crystal, symmetry, case, method, remark, electronic specific-heat coefficient γ [mJ/(mol K²)]
Co2SmGe2(101) surface, I4/mmm, film thickness 11.0 Å, PBEsol+DMFT, -, 16.255
NiGe2 (nickel digermanide), Pnnm, -, PBEsol+DMFT, -, 2.835
L12 Pd3Ti, -, -, PBEsol+DMFT, -, 3.992
SnNi2Er2, Immm, -, PBEsol+DMFT, not the ground state, 8.130
Co4TaSi5, P4/mmm, -, PBEsol+DMFT, -, 19.41
Rh3Pt, I4/mmm, -, PBEsol+DMFT, -, 16.388
AuCo, P4/nmm, -, PBEsol+DMFT, -, 54.10
MoTiS3Se, P3m1, -, PBEsol+DMFT, -, 3.852
GaNi3Co4, I4/mmm, under biaxial strain of -0.5% in the (001) plane, PBEsol+DMFT, -, 115.28
NbWHfC3, P3m1, -, PBEsol+DMFT, -, 5.022
NiRu3, I4/mmm, 2 GPa, PBEsol+DMFT, -, 17.428
TiHf3As4, P3m1, -, PBEsol+DMFT, -, 6.176
Cu2Ni2MoNb3, P4mm, -, PBEsol+DMFT, -, 23.416
Ga5Co2Ba, Immm, -, PBEsol+DMFT, -, 12.104
Ni2Co5Fe3, Cm, -, PBEsol+DMFT, -, 137.3
Nb2Ta3, C2/m, -, PBEsol+DMFT, -, 17.610
MoWTa4, P4/mmm, -, PBEsol+DMFT, -, 14.046
NiCo4Rh3, Pm, -, PBEsol+DMFT, -, 83.12
CrW(001) surface, Imma, film thickness 12.8 Å, PBEsol+DMFT, -, 4.806
PdNb8, -, "(001) surface slab, ~14 Å slab cut parallel to the {110} planes of the cubic parent structure", PBEsol+DMFT, -, 26.109
NiFe2B, I-4, uniaxial strain ∥ [001]: -0.5%, PBEsol+DMFT, -, 64.92
Nd2CuO4 (neodymium copper oxide), I4/mmm, 3 GPa, PBEsol+DMFT, -, 3.017
InNi2PdSb, P3m1, -, PBEsol+DMFT, -, 8.090
MoCo4Pt, F-43m, -, PBEsol+DMFT, -, 51.876
Ir6CrZr, P4/mmm, in the VCrIr6 lattice, PBEsol+DMFT, -, 16.496
Rh2Ru3Sc6, Immm, -, PBEsol+DMFT, -, 16.06
TaCoRh2, P4/mmm, -, PBEsol+DMFT, -, 7.888
Y2Mo2O7, Fd-3m, at 10 GPa, PBEsol+DMFT, -, 86.70
Sn3In2Pd3, R-3m, -, PBEsol+DMFT, -, 6.200
GaCr4Te4Se4, F-43m, -, PBEsol+DMFT, -, 90.74
IrNi4, I4/m, -, PBEsol+DMFT, -, 37.830
Co3Ru3Mo2, Amm2, -, PBEsol+DMFT, -, 21.208